DFT results

The (21-34) face of Y<sub>6</sub>TeO<sub>12</sub> [R-3, No. 148] (outermost layer Y<sub>2</sub>O<sub>3</sub>, subsurface Y<sub>2</sub>TeO<sub>6</sub>, from the bulk band edges) was studied in DFT-HSE06, where its surface electron affinity equals 1.61 eV.
Within DFT-HSE06, the (101) face of Sr<sub>2</sub>Fe<sub>2</sub>OSe<sub>2</sub>F<sub>2</sub> [I4/mmm, No. 139] (outermost layer Sr, subsurface F, from the bulk band edges) is found to have a surface electron affinity of 0.93 eV.
Within DFT-HSE06, the (101) face of Y<sub>2</sub>ScN<sub>3</sub> [Immm, No. 71] (outermost layer YN, subsurface ScN, from the bulk band edges) is found to have a surface electron affinity of 2.58 eV.
The (100) face of Ag<sub>2</sub>Cu(NO<sub>3</sub>)<sub>4</sub> [P-1, No. 2] (outermost layer half a layer of O, subsurface NO (out of NO<sub>3</sub>) and O, from the bulk band edges) was studied in DFT-HSE06, where its surface electron affinity equals 5.01 eV.
Within DFT-r2SCAN, the (110) surface of Na2LiGaAs2 [Cmce] (ending in Na over As and Ga, from the bulk band edges) is found to have a surface electron affinity of 2.83 eV.
The (001) face of Ca<sub>2</sub>RuO<sub>4</sub> [Pbca, No. 61] (outermost layer O, subsurface Ca, from the bulk band edges) was studied in DFT-r2SCAN, where its surface electron affinity equals 2.09 eV.
Within DFT-HSE06, the (102) face of Ca<sub>2</sub>FeO<sub>3</sub>Cl [P4/nmm, No. 129] (outermost layer half a layer of Cl, subsurface O, Fe, Ca, O, O, Cl, Ca, Ca, half a layer of Cl and O, from the bulk band edges) is found to have a surface electron affinity of 2.70 eV.
Within DFT-r2SCAN, the (100) face of orthorhombic Ru<sub>2</sub>Si<sub>3</sub> (outermost layer half a layer of Si, subsurface Si and 2 Ru, from the bulk band edges) is found to have a surface electron affinity of 4.27 eV.
The (100) face of Pb<sub>4</sub>ZrTi<sub>3</sub>O<sub>12</sub> [I4mm, No. 107] (outermost layer Pb<sub>4</sub>O<sub>4</sub>, subsurface ZrTi<sub>3</sub>O<sub>8</sub>, from the bulk band edges) was studied in DFT-HSE06, where its surface electron affinity equals 1.88 eV.
Within DFT-r2SCAN, the (31-42) face of high-temperature Ba<sub>3</sub>Y(BO<sub>3</sub>)<sub>3</sub> (outermost layer Ba (out of Ba<sub>3</sub>B<sub>3</sub>O<sub>4</sub>), subsurface O, half a layer of O, half a layer of O, Ba<sub>2</sub>B<sub>3</sub>O<sub>4</sub> (out of Ba<sub>3</sub>B<sub>3</sub>O<sub>4</sub>) and O, from the bulk band edges) is found to have a surface electron affinity of -0.46 eV.
Within DFT-HSE06, the (001) face of ordered Sn<sub>0.25</sub>Ge<sub>0.5</sub>Si<sub>0.25</sub> [I-42d, No. 122] (outermost layer 2 Ge, subsurface SnSi, from the bulk band edges) is found to have a surface electron affinity of 3.75 eV.
The (001) face of YCuOTe [P4/nmm, No. 129] (outermost layer half a layer of Cu, subsurface Te, from the bulk band edges) was studied in DFT-HSE06, where its surface electron affinity equals 3.01 eV.
Within r2SCAN+rVV10, the (101) face of ordered Hg<sub>0.5</sub>Cd<sub>0.5</sub>Se [I-42d, No. 122] (outermost layer half a layer of Hg, subsurface Se and Hg, from the bulk band edges) is found to have a surface electron affinity of 5.81 eV.
Within DFT-HSE06, the (110) surface of CuAlTeSe [Cc] (ending in Se over Al, Se and Al, from the bulk band edges) is found to have a surface electron affinity of 3.57 eV.
the SnBaF₆(112̄0) surface [R3̄] (top layer F, then F, F and BaSn, from the bulk band edges) was studied in DFT-r2SCAN, where its surface electron affinity equals 3.59 eV.
Within DFT-HSE06, the (023) surface of LaAuOSe [Cmme] (ending in Se over La, from the bulk band edges) is found to have a surface electron affinity of 3.24 eV.
Within DFT-r2SCAN, the (111) face of β-SbO<sub>2</sub> [C2/c, No. 15] (outermost layer O, subsurface O, O and SbO, from the bulk band edges) is found to have a surface electron affinity of 4.49 eV.
Within DFT (LDA), the (100) face of HfSi<sub>2</sub>C<sub>3</sub> [Imm2, No. 44] (9.6 Å thick) is found to have a surface electron affinity of 3.66 eV.
Within DFT-HSE06, the (111) face of Ra<sub>2</sub>Sn [Fm-3m, No. 225] (19.6 Å thick) is found to have a surface electron affinity of 1.96 eV.
The (110) face of zinc-blende BePo (6.2 Å thick) was studied in DFT-PBEsol, where its surface electron affinity equals 4.17 eV.
The (11-20) face of ordered Cd<sub>0.25</sub>Hg<sub>0.75</sub>Te [R3m, No. 160] (9.2 Å thick) was studied in DFT-PBEsol (remark: doubtful: the cells may differ in a second way, such as a distortion that only some of them made, so their differences needn't come from the stated change), where its surface electron affinity equals 4.20 eV.
Within DFT-r2SCAN, the (100) surface of BaAl4S7 [Pmn21] (ending in BaS over AlS2, from the bulk band edges) is found to have a surface electron affinity of 2.04 eV.
The (01-12) face of Fe<sub>2</sub>(SO<sub>4</sub>)<sub>3</sub> [R-3, No. 148] (outermost layer half a layer of O, subsurface O, from the bulk band edges) was studied in DFT-HSE06, where its surface electron affinity equals 6.31 eV.
Within DFT-r2SCAN, the (001) face of ZnGeAsP [I2<sub>1</sub>2<sub>1</sub>2<sub>1</sub>, No. 24] (outermost layer half a layer of As, subsurface ZnGe, from the bulk band edges) is found to have a surface electron affinity of 4.08 eV.